Simulation summary

ScFe15Pt40 [P1] / r2SCAN / K$_{0}$: 227 GPa
HgKI$_{3}$ [Pna2$_{1}$, orthorhombic] / r2SCAN+rVV10 / energy above hull (E$_{hull}$): 1 meV atom⁻¹ / atomization energy per atom: 2.08 eV atom⁻¹ / volumetric mass density: 5.08 g/cm³ / energy of formation including the spin-orbit interaction: -0.875 eV atom⁻¹
PdCs$_{2}$ClF$_{3}$ [Amm2, orthorhombic] / r2SCAN / energy above hull (E$_{hull}$): 0.0 meV atom⁻¹ / atomization energy per atom: 3.55 eV atom⁻¹ / volumetric mass density: 4.21 g/cm³
urea phase IV (CH$_{4}$N$_{2}$O), at 0.5 GPa / rVV10 / reciprocal of the direction-averaged inverse hole effective mass: 3.388 m₀
GeS$_{2}$O$_{6}$ [P2$_{1}$/c, monoclinic], electron carriers / r2SCAN+SOC / thermoelectric power (TEP) at 600 K with doping of 1e+18 per cubic centimetre: -528 uV/K / thermoelectric power (TEP) at 600 K with doping of 1e+19 per cubic centimetre: -331 uV/K / thermoelectric power (TEP) at 600 K with doping of 1e+20 per cubic centimetre: -150 uV/K
Cu$_{2}$CaGe [P6$_{3}$/mmc, hexagonal], neutral B at an interstitial site, 32-atom cell, from the pure elements / PET-OMat-S (machine-learned potential) / ΔE$_{f}$: 1.43 eV
CrMgAgF$_{6}$ [P$\bar{3}$1c, trigonal] / r2SCAN+U / vibrational free energy at 50 K: 54 meV atom⁻¹ / vibrational free energy at 100 K: 51 meV atom⁻¹ / vibrational free energy at 200 K: 38 meV atom⁻¹ / vibrational free energy at 298 K: 17 meV atom⁻¹ / vibrational free energy at 600 K: -86 meV atom⁻¹ / vibrational free energy at 1000 K: -279 meV atom⁻¹
Ga$_{4}$ZnMnO$_{8}$ [F$\bar{4}$3m, cubic] / HSE06 / magnetization M: 0.36 μB per atom
NiTi$_{4}$Si [P4/mcc, tetragonal] / r2SCAN / ε$_{2}$^inter(3 eV): 16 / ε$_{2}$^inter(5 eV): 8.3
GaRhMo$_{3}$V$_{3}$ [R3, rhombohedral] / optB86b-vdW / density of electronic states g(E) within roughly 0.2 eV on either side of the Fermi level: 1.265 states/eV per atom
ScAuTe$_{2}$ [I$\bar{4}$2d, tetragonal], on the lattice of AgScTe2 / HSEsol / computed direct band gap: 2.005 eV
akimotoite (MgSiO3) [R-3], Au substituting for Si, 25% Au / MVS / total spin moment per cell: 0.999 μB / highest spin moment of any atom: 0.453 μB
TlHSO$_{4}$ [P2$_{1}$/m, monoclinic] / r2SCAN / ΔE$_{f}$: -1.31 eV atom⁻¹
YPt2In [P63/mmc] / PBEsol+SOC / ħω_p: 4.4 eV / root mean square electron velocity on the Fermi surface: 0.47 ×10⁶ m/s / electronic density of states N(E$_{F}$) for both spin directions: 0.64 per eV per atom / electron–phonon coupling constant λ: 0.43 / electron-phonon coupling parameter for transport: 0.45 / phonon energy ħω where cumulative λ$_{tr}$(ω) reaches λ$_{tr}$/2: 11 meV
PuGaIn$_{2}$Br$_{6}$ [R3, rhombohedral] / r2SCAN+rVV10 / d$_{NN}$(Pu–Br): 2.87 Å / d$_{NN}$(Ga–Br): 3.04 Å / d$_{NN}$(In–Br): 3.27 Å
C22H36N4O8 [P-1] / r2SCAN+rVV10 / atomic volume: 8.2 Å^3/atom
InMo3Se3 [P63/m] / r2SCAN+rVV10 / C$_{abs}$/V of a small sphere in water (400–700 nm): 6.4 μm²/μm³ / C$_{abs}$/V of a small sphere in water (700–1350 nm): 0.88 μm²/μm³
chalcopyrite SnZnAs$_{2}$ [I$\bar{4}$2d, tetragonal] / r2SCAN+rVV10 / number of 3d electrons per zinc atom in filled states: 10 / centroid of the occupied Zn 3d PDOS (E$_{VBM}$ = 0): -7.03 eV / number of 5s electrons per tin atom in filled states: 1.3 / centroid of the occupied Sn 5s PDOS (E$_{VBM}$ = 0): -8.15 eV / number of 5p electrons per tin atom in filled states: 2.2 / number of 4s electrons per arsenic atom in filled states: 1.7
Ga$_{3}$Au$_{4}$Sr$_{2}$Si [P$\bar{4}$m2, tetragonal] / r2SCAN / C$_{abs}$/V of a small sphere in water (400–700 nm): 24 μm²/μm³ / C$_{abs}$/V of a small sphere in water (700–1350 nm): 4.3 μm²/μm³
CsRbK2MgAs2 [R3m] / PBEsol / reciprocal of the direction-averaged inverse hole effective mass: 1.541 m₀
Sr6ScGa(BO3)6 [R-3] / r2SCAN / energy above hull (E$_{hull}$): 0.0 meV atom⁻¹ / atomization energy per atom: 6.35 eV atom⁻¹ / volumetric mass density: 4.33 g/cm³
Zn$_{5}$Ca$_{2}$Si [Cmcm, orthorhombic] / r2SCAN / R at λ = 450 nm: 56 % / R at λ = 550 nm: 59 % / R at λ = 633 nm: 56 % / R at λ = 650 nm: 57 %
SrRhGa2 [R-3m] / r2SCAN / hyperbolic spectral bandwidth Δ(ħω): 0.60 eV / interband ε$_{2}$ averaged over 800–2500 nm: 27
Y4GeAs3 [Pm-3m] / r2SCAN / plasma energy: 3.35 eV / √⟨v_F²⟩: 6.34 ×10⁵ m/s / resistivity–mean free path product (ρλ): 28.2 ×10⁻¹⁶ Ω m²